Calculated properties

[r2SCAN+rVV10] Li2CdSiTe3Se (Cm), (110) surface, against: water (remark: from the mean of two faces 0.6 eV apart; about 0.8 eV more on a face of like energy; a learned potential puts a cut that couldn't be used 0.05 J/m² lower): surface semilocal IP = 5.37 eV, surface electron affinity (semilocal DFT) = 3.66 eV